formula & space group & functional & remark & result \\
\hline
Zr3VO8 & Pm-3m & HSE03 & another spin order may be lower & total spin moment 1.00 μB/formula unit \\
MnNi6O8 & R-3m & PBEsol+U & another spin order may be lower & magnetic moment 3.0 μB/formula unit \\
GdNaI4 & P2/c & r2SCAN meta-GGA & - & total magnetic moment per formula unit 0.00 μB \\
MgBi2Ba3O9 & P-3m1 & r2SCAN+rVV10 & - & total magnetic moment per formula unit 0.00 μB \\